Simulation summary

Compound & Symmetry & Theory & Cv (T = 50 K) [J/(mol K)] & Cv (T = 100 K) [J/(mol K)] & Cv (T = 200 K) [J/(mol K)] & Cv (T = 298 K) [J/(mol K)] & Cv (T = 600 K) [J/(mol K)] & Cv (T = 1000 K) [J/(mol K)] \\
\hline
dilithium oxalate (Li2C2O4) & P2$_1$/c & r2SCAN & 18.4 & 49.6 & 95.2 & 122.4 & 163.2 & 182.4 \\